Simulation summary

Calculations on RuWO4N [C2/m] with r2SCAN+rVV10 yield a net magnetic moment of 0.00 μB per atom.